DFT results

Task: estimate the r²SCAN result for MnVCaP2 [I-4m2].
Answer: magnetic moment on the vanadium atom -1.33 Bohr magnetons, magnetic moment on the manganese atom 3.33 Bohr magnetons and magnetic moment on the phosphorus atom 0.03 Bohr magnetons

Q: What does r²SCAN+rVV10 with HSE06 band edges give for Nd on Mg's site in Mg2TeSe [I-42d] (remark: further charges may be stable; 4f levels left out)?
A: The (+/0) CTL above the VBM is 2.48 eV and the (+/0) CTL below the CBM is 0.79 eV.

Task: estimate the r²SCAN result for Ga2InScN4 [Cm] (on the lattice of ScInAl2N4).
Answer: calculated direct band gap 2.372 eV

Q: What does r²SCAN+U give for VTa2Mg2O8 [C2/c] (at 300 K)?
A: The a-axis κ_ph within one 100 nm crystallite is 2.7 W/mK, the lattice thermal conductivity along the b axis within a single 100 nm grain is 3.8 W/mK and the c-axis lattice thermal conductivity of a single 100 nm grain is 4.6 W/mK.

Q: What does r²SCAN with HSE06 band edges give for crystalline Hf3Ta in contact with a-ZrO2, interfacial oxygen 7 nm⁻² (remark: a learned potential made the glass; doubtful)?
A: The p-type Schottky barrier height is 4.27 eV.

Task: estimate the r²SCAN+rVV10 result for C14H14O7Zn [P2_1].
Answer: average electron effective mass 5.40 mₑ

Q: What does r²SCAN give for Fe5Hf2GeB2 [P4/mbm]?
A: The N(E_F) is 0.45 per eV per atom.

Q: What does r²SCAN give for Cr4MnCuS8 [F-43m] (at 600 K) (remark: metallic, and in good metals electrons carry most of the heat; the lattice part leaves out scattering by electrons, so may be too high)?
A: The κ_ph is 6.3 W/mK, the κ_lat without phonon-isotope scattering is 6.3 W/mK, the κ_ph with boundary scattering for 100 nm grains is 3.7 W/mK, the thermal diffusivity of the lattice is 2.8 mm²/s, the volumetric specific heat at constant volume is 2.26 MJ/(m³ K) and the heat-capacity-weighted mean anharmonic linewidth relative to frequency (%) is 1.8.

Task: estimate the r²SCAN with HSE06 band edges result for TiN on InAlAs2(110) (remark: this method failed a lab check: a barrier's change between two contacts on one III–V crystal; this method failed a lab check: a barrier's change between two nitrides or other such compounds on Si or Ge).
Answer: n-type Schottky barrier height 0.36 eV and p-type Schottky barrier height 1.00 eV

Q: What does HSE06 give for MoMnLiO4F [Cc]?
A: The calculated bandgap is 3.45 eV.

Q: What does r²SCAN give for the 237Np Mössbauer spectrum of NpAg2SrBr8 [P-1]?
A: The isomer shift at Np nuclei (NpAl2 standard) is -1 mm/s.

Q: What does r²SCAN with HSE06 band edges give for a substitutional Mg impurity at the Ga site (MgGa) in Ga2SrGe2O8 [P2_1/c] (site 4e at 0.43 0.08 0.73, in the growth that favours it most)?
A: The formation energy (charge 0, Fermi level at VBM) is 1.99 eV and the formation energy (charge -1, Fermi level at VBM) is 4.01 eV.

Task: estimate the r²SCAN+U result for FeAl2O4 [Imma].
Answer: n-type DOS effective mass 0.40 mₑ, N_C (300 K) 6.3e+18 per cm³, gap to the next-higher conduction band in the same spin channel 0.64 eV, hole mass 16 mₑ, m*_DOS,h 15 mₑ and valence band effective density of states N_v at 300 K 1.5e+21 per cm³

Task: estimate the r²SCAN shifted to the HSE06 gap result for RuBiTe [P2_1/c].
Answer: calculated onset energy in excess of the band gap E_g 0.24 eV, E_onset (direct absorption, α = 10/μm) 1.30 eV, direct optical absorption coefficient α at λ = 589 nm 36 per μm and ideal PCE at 0.5 μm absorber thickness (direct transitions only) 22.3 %

Q: What does r²SCAN+rVV10 give for orthorhombic cesium lead tribromide?
A: The nearest-neighbour Pb–Br distance is 2.85 Å and the nearest-neighbour Cs–Br distance is 3.65 Å.

Q: What does r²SCAN give for Ag5TeS6 [C2/m]?
A: The atomic volume is 19.4 Å³ per atom.

Task: estimate the HSE06 result for GaBSi4P2 [I-4].
Answer: calculated bandgap 0.88 eV

Task: estimate the r²SCAN+SOC result for SrRb2Cl4 [Pbam].
Answer: spin-orbit-induced spin splitting in the valence band 0.00 meV, valence-band linear Rashba/Dresselhaus spin-splitting coefficient 0.00 eV Å, spin splitting Δ_CB 0.00 meV and conduction-band spin-splitting coefficient α 0.00 eV Å

Task: estimate the optPBE-vdW result for manganese disulfide (MnS2) [P6_3mc] (-3.6% biaxial strain in the (0001) plane).
Answer: DOS near E_F (about ±0.2 eV) 0.423 states/eV per atom, spin polarisation near the Fermi level -22.94 %, highest spin moment of any atom 2.682 Bohr magnetons and mean in-plane stress (negative in compression) -3.559 GPa
Experimentally, unstrained MnS2 (Pa-3) has an ordered moment of 5 μB (for Mn, 4.2 K).

Task: estimate the r²SCAN result for In5LaSr4 [P4/mmm].
Answer: zz component of the La electric-field-gradient tensor in its principal axis system 4.74 ×10²¹ V/m², asymmetry parameter of the electric field gradient at La 0.00, magnitude of the La quadrupole coupling constant 23.6 MHz and highest La NQR frequency 5.06 MHz

Task: estimate the r²SCAN result for Ni4YbAs2 [P4_2/mnm].
Answer: DOS at the Fermi level (SOC included) 1.15 per eV per atom

Task: estimate the HSE06 result for Bi3(Se2O5)(SeO3)3F [P21].
Answer: calculated smallest direct gap 4.88 eV and calculated electronic band gap E_g with SOC included 4.23 eV

Task: estimate the r²SCAN+rVV10 result for a (20-1) slab of TiHf2S6 [C2/m] (terminated by 3 S, with Hf2Ti beneath).
Answer: energy per unit area to cleave the crystal 20.4 meV Å⁻² and mean in-plane tensile surface stress 0.0 N/m

Q: What does PBEsol, at the ground state's structure give for AlLaCaSiN4 [Pca2_1]?
A: The estimated depth of the Ce³⁺ 5d level below the conduction band edge is 0.39 eV.